According to PBE, rhombohedral Fe2Zr2AsI (space group R3m) has a volume of the unit cell (hexagonal axes) of 321.7 Å³, a number of atoms in the cell of 18 and a volume per atom of 17.87 Å³.

At the MACE-MPA-0 (machine-learned potential) level, orthorhombic Cr3B4 (space group Immm) shows a volume of the unit cell of 110.9 Å³ and a number of formula units Z of 2.